{"formula": "P6_3mc CdSe (10-10)/R-3m LaCuO2 (01-12) heterojunction", "xc": "r²SCAN+rVV10 with HSE06 band edges", "band offset VBM(CdSe) − VBM(LaCuO2) [eV]": 0.28, "band offset CBM(CdSe) − CBM(LaCuO2) [eV]": -2.08}
{"formula": "F-43m CuI(100) on F-43m ZnTe(100), fit 2", "xc": "r²SCAN+rVV10 with HSE06 band edges", "band offset VBM(CuI) − VBM(ZnTe) [eV]": 0.311, "band offset CBM(CuI) − CBM(ZnTe) [eV]": 0.832}
{"formula": "R-3c AlF3 (10-14)/P4_12_12 SiO2 (100) heterojunction, coincidence cell 2", "xc": "r²SCAN+rVV10 with HSE06 band edges", "band offset VBM(AlF3) − VBM(SiO2) [eV]": -2.99, "band offset CBM(AlF3) − CBM(SiO2) [eV]": 0.203}
{"formula": "F-43m BeS (110)/F-43m LiZnN (110) heterojunction, coincidence cell 2", "xc": "r²SCAN+rVV10 with HSE06 band edges", "band offset VBM(BeS) − VBM(LiZnN) [eV]": -0.459, "band offset CBM(BeS) − CBM(LiZnN) [eV]": 1.72}
{"formula": "P6_3/mmc TlInS2 (0001)/P6_3/mmc MoSe2 (0001) heterojunction", "xc": "r²SCAN+rVV10 with HSE06 band edges", "band offset VBM(TlInS2) − VBM(MoSe2) [eV]": 0.97, "band offset CBM(TlInS2) − CBM(MoSe2) [eV]": 0.36}
{"formula": "Pnma YF3 (010)/I-42d CuGaS2 (110) heterojunction", "xc": "r²SCAN+rVV10 with HSE06 band edges", "band offset VBM(YF3) − VBM(CuGaS2) [eV]": -5.29, "band offset CBM(YF3) − CBM(CuGaS2) [eV]": 2.84}
{"formula": "F-43m BP (110)/Fm-3m BaS (100) heterojunction, coincidence cell 2", "xc": "r²SCAN+rVV10 with HSE06 band edges", "band offset VBM(BP) − VBM(BaS) [eV]": -0.155, "band offset CBM(BP) − CBM(BaS) [eV]": -1.27}
{"formula": "Pnma BaBr2(100) on Pmc21 ScAlN2(010) [wurtzite (10-10)]", "xc": "r²SCAN+rVV10 with HSE06 band edges", "band offset VBM(BaBr2) − VBM(ScAlN2) [eV]": -2.57, "band offset CBM(BaBr2) − CBM(ScAlN2) [eV]": -1.59}